- cubic PbAgLi₂ in F4̄3m: GGA-PBEsol unit cell volume 293.0 Å³, number of formula units Z 4